Computed values

- As2Se2S (C2/m): r2SCAN with spin–orbit coupling (remark: The undoped crystal's own electrons and holes change the coefficient by 10 μV/K or more up to 10¹⁸ per cm³ at 600 K and up to 10¹⁹ at 900 K, and the second set's often at heavier doping and lower temperature too. Those values, of which some even have their sign reversed, hang on the gap, and on giving electrons and holes the same relaxation time. r2SCAN usually makes a gap too narrow. HSE06 gives these bands a gap of 1.08 eV) intrinsic S(600 K) along the σ_max axis -365 μV K⁻¹, intrinsic S(900 K) along the σ_max axis -297 μV K⁻¹, Seebeck coeff. (intrinsic, 2nd most conductive direction, 600 K) -425 μV K⁻¹, Seebeck coeff. (intrinsic, 2nd most conductive direction, 900 K) -272 μV K⁻¹, Seebeck coefficient S of the undoped material at 600 K along the principal axis of lowest conductivity 121 μV K⁻¹, Seebeck coefficient S of the undoped material at 900 K along the principal axis of lowest conductivity 68 μV K⁻¹
- RhTeAt (C2/m): r2SCAN+rVV10 shifted to the HSE06 gap long-wavelength index of refraction 4.08, ion-clamped dielectric constant 16.7, refractive index n (λ = 589 nm) 3.63, Δn (long-wavelength limit) 0.607, 589 nm birefringence 1.063, threshold energy for direct absorption of 1 per micrometer 0.84 eV
- BaAl4O7 (barium aluminum oxide) (Pmn21), aluminum vacancy defect (VAl), site multiplicity 4, Wyckoff letter b, coordinates 0.25, 0.18, 0.47: r2SCAN with HSE06 band edges (remark: further charges may be stable) (-/3-) thermodynamic transition level above the valence band edge 2.87 eV, (-/3-) thermodynamic transition level below the conduction band edge 3.18 eV
- Cs4H4TeSSe2 (Cm): DFT (PBEsol) (remark: doubtful: the cell and its end members may not have kept one structure) enthalpy of mixing ΔH_mix from the P1 end members Cs2H2SSe and Cs2H2TeSe 0.969 meV atom⁻¹
- TeO2 (Ima2): DFT (r2SCAN) Fröhlich polaron coupling constant for holes 3.83, hole-polaron binding energy Eb 250 meV, average ħω_LO 62 meV
- Fe5Co2 intermetallic (C2/m): DFT (r2SCAN) plasma energy 6.27 eV, r.m.s. Fermi speed 6.67 ×10⁵ m/s, resistivity–mean free path product (ρλ) 10.3 ×10⁻¹⁶ Ω m², minimum plasma frequency 6.05 eV, max. plasma freq. 6.42 eV, product of bulk resistivity and mean free path (ρ0λ) along the optimal axis 9.42 ×10⁻¹⁶ Ω m²
- alpha-PbO2-type MgF2, magnesium self-interstitial (Mg_i): DD-RSH-CAM (remark: further charges may be stable) (2+/+) thermodynamic transition level above the valence band edge 11.67 eV, (2+/+) thermodynamic transition level below the conduction band edge 2.69 eV
- Sr2MgIn4Al3 (P-4m2): DFT (r2SCAN) formation energy from the elements -0.35 eV atom⁻¹
- NaTlHgCl4 (sodium thallium mercury chloride) (P21/m): r2SCAN+rVV10 average partial charge on sodium by Bader partitioning 0.89 e, average partial charge on thallium by Bader partitioning 0.78 e, average partial charge on mercury by Bader partitioning 0.84 e, average partial charge on chlorine by Bader partitioning -0.63 e
- Ca2Pt3CuSi4 (calcium platinum copper silicide) (P-4m2): DFT (r2SCAN) ⟨V_Bader⟩(Ca) 12.8 Å³, ⟨V_Bader⟩(Pt) 25.8 Å³, ⟨V_Bader⟩(Cu) 14.6 Å³, ⟨V_Bader⟩(Si) 13.4 Å³
- Li2In2GeSe6 (Cc): r2SCAN+rVV10 shifted to the HSE06 gap real part of the refractive index for E ∥ b at 589 nm 2.59, 589 nm refractive index along an indicatrix axis inclined at 16° to a 2.65, n(589 nm) at 36° from c 2.68
- LaCoIrGe2 (lanthanum cobalt iridium germanide) (I-4m2): DFT (r2SCAN) 5d-projected electron count per La site in the occupied bands 2.2, band center ε_5d − EF of occupied La states -2.79 eV, 4f-projected electron count per La site in the occupied bands 0.2, band center ε_4f − EF of occupied La states -1.97 eV, 3d-projected electron count per Co site in the occupied bands 7.9, band center ε_3d − EF of occupied Co states -1.89 eV